{"compound": "La₃Ag₂Al₇", "space_group": "No. 166", "method": "PBEsol", "cell volume (hexagonal axes, Z = 3) [Å³]": 744.6}